Within r2SCAN+rVV10 with HSE06 band edges, Pnnm In4Se3(010) on Fm-3m GeTe(100) is found to have a band offset VBM(In4Se3) − VBM(GeTe) of -0.563 eV and a band offset CBM(In4Se3) − CBM(GeTe) of -0.221 eV.
a Dy2O2Te(103)/LaLuO3(100) heterostructure was studied in r2SCAN+rVV10 with HSE06 band edges (remark: 4f levels left out), where its band offset VBM(Dy2O2Te) − VBM(LaLuO3) equals 2.67 eV and its band offset CBM(Dy2O2Te) − CBM(LaLuO3) equals -2.22 eV.
Within r2SCAN+rVV10 with HSE06 band edges, a SnO(001)/GaP(110) heterostructure, lattice match 2 is found to have a band offset VBM(SnO) − VBM(GaP) of 0.516 eV and a band offset CBM(SnO) − CBM(GaP) of -1.45 eV.
a MgI2(0001)/SnO2(100) heterostructure, lattice match 2 was studied in r2SCAN+rVV10 with HSE06 band edges, where its band offset VBM(MgI2) − VBM(SnO2) equals 2.32 eV and its band offset CBM(MgI2) − CBM(SnO2) equals 3.61 eV.
Within r2SCAN+rVV10 with HSE06 band edges, a MgO(100)/BaF2(111) heterostructure, lattice match 2 is found to have a band offset VBM(MgO) − VBM(BaF2) of 3.32 eV and a band offset CBM(MgO) − CBM(BaF2) of 1.18 eV.
Pbam Pb3O4(100) on F-43m GaAs(110) was studied in r2SCAN+rVV10 with HSE06 band edges, where its band offset VBM(Pb3O4) − VBM(GaAs) equals -0.65 eV and its band offset CBM(Pb3O4) − CBM(GaAs) equals -0.21 eV.
an AgAlS2(101)/ZnGeP2(101) heterostructure, lattice match 3 was studied in HSE06 hybrid DFT (remark: this method missed its lab check), where its band offset VBM(AgAlS2) − VBM(ZnGeP2) equals -0.62 eV and its band offset CBM(AgAlS2) − CBM(ZnGeP2) equals 0.70 eV.
a Ca3VN3(001)/cubic C(111) heterostructure, lattice match 2 was studied in r2SCAN+rVV10 with HSE06 band edges, where its band offset VBM(Ca3VN3) − VBM(C) equals 0.973 eV and its band offset CBM(Ca3VN3) − CBM(C) equals -2.42 eV.
Within r2SCAN+rVV10 with HSE06 band edges, P21/c XeF4(10-2) on I4/m Ba2CaWO6(112) is found to have a band offset VBM(XeF4) − VBM(Ba2CaWO6) of -0.45 eV and a band offset CBM(XeF4) − CBM(Ba2CaWO6) of -0.04 eV.
Within r2SCAN+rVV10 with HSE06 band edges, a Bi2GeTe4(0001)/Bi2O2Se(103) heterostructure is found to have a band offset VBM(Bi2GeTe4) − VBM(Bi2O2Se) of 0.28 eV.
Within r2SCAN+rVV10 with dielectric-dependent hybrid r2SCAN band edges, P-4m2 AlGaAs2(100) [zincblende (110)] on I-42d CuAlSe2(110) (remark: not checked against measurements) is found to have a band offset VBM(AlGaAs2) − VBM(CuAlSe2) of 0.53 eV and a band offset CBM(AlGaAs2) − CBM(CuAlSe2) of -0.17 eV.
an InAs(100)/CuAlTe2(001) heterostructure, lattice match 2 was studied in r2SCAN+rVV10 (remark: not checked against measurements), where its band offset VBM(InAs) − VBM(CuAlTe2) equals -0.59 eV and its band offset CBM(InAs) − CBM(CuAlTe2) equals -2.12 eV.
a GaSb(110)/ZnSnAs2(110) heterostructure was studied in r2SCAN+rVV10 (remark: not checked against measurements), where its band offset VBM(GaSb) − VBM(ZnSnAs2) equals 0.49 eV and its band offset CBM(GaSb) − CBM(ZnSnAs2) equals 0.51 eV.
Within r2SCAN+rVV10 with HSE06 band edges, a CdCl2(0001)/IrF3(0001) heterostructure is found to have a band offset VBM(CdCl2) − VBM(IrF3) of -2.08 eV and a band offset CBM(CdCl2) − CBM(IrF3) of -0.444 eV.
Within r2SCAN+rVV10 with HSE06 band edges, a TmNiSb(110)/FeSi(110) heterostructure (remark: 4f levels left out) is found to have a band offset VBM(TmNiSb) − VBM(FeSi) of 0.26 eV and a band offset CBM(TmNiSb) − CBM(FeSi) of -0.82 eV.
a cubic GeTe(111)/Bi2Te2Se(0001) heterostructure was studied in r2SCAN+rVV10 with HSE06 band edges, where its band offset VBM(GeTe) − VBM(Bi2Te2Se) equals 1.04 eV and its band offset CBM(GeTe) − CBM(Bi2Te2Se) equals 1.03 eV.
an AlInP2(112) [zincblende (110)]/BeTe(110) heterostructure was studied in r2SCAN+rVV10 with HSE06 band edges (remark: not checked against measurements), where its band offset VBM(AlInP2) − VBM(BeTe) equals -0.41 eV and its band offset CBM(AlInP2) − CBM(BeTe) equals -0.60 eV.
a SrCN2(01-12)/ZnF2(100) heterostructure was studied in r2SCAN+rVV10 with HSE06 band edges, where its band offset VBM(SrCN2) − VBM(ZnF2) equals 3.01 eV and its band offset CBM(SrCN2) − CBM(ZnF2) equals 1.27 eV.
a SrS(100)/ZrSe3(001) heterostructure was studied in r2SCAN+rVV10 with HSE06 band edges, where its band offset VBM(SrS) − VBM(ZrSe3) equals 0.277 eV and its band offset CBM(SrS) − CBM(ZrSe3) equals 2.75 eV.
Within r2SCAN+rVV10 with HSE06 band edges, a RuP2(010)/Ta3N5(001) heterostructure is found to have a band offset VBM(RuP2) − VBM(Ta3N5) of 0.95 eV and a band offset CBM(RuP2) − CBM(Ta3N5) of -0.24 eV.
a CdSnP2(100)/BeTe(100) heterostructure, lattice match 2 was studied in r2SCAN+rVV10 (remark: not checked against measurements), where its band offset VBM(CdSnP2) − VBM(BeTe) equals -0.52 eV and its band offset CBM(CdSnP2) − CBM(BeTe) equals -1.72 eV.
Within r2SCAN+rVV10 with HSE06 band edges, a BaWO4(101)/Rb2HgO2(110) heterostructure, lattice match 2 is found to have a band offset VBM(BaWO4) − VBM(Rb2HgO2) of -2.20 eV and a band offset CBM(BaWO4) − CBM(Rb2HgO2) of 0.625 eV.
Within r2SCAN+rVV10 with HSE06 band edges, a SnO(001)/NaBr(100) heterostructure is found to have a band offset VBM(SnO) − VBM(NaBr) of 2.45 eV and a band offset CBM(SnO) − CBM(NaBr) of -2.65 eV.
an InAs(110)/YNiSb(110) heterostructure was studied in r2SCAN+rVV10 with HSE06 band edges, where its band offset VBM(InAs) − VBM(YNiSb) equals -0.71 eV and its band offset CBM(InAs) − CBM(YNiSb) equals -0.82 eV.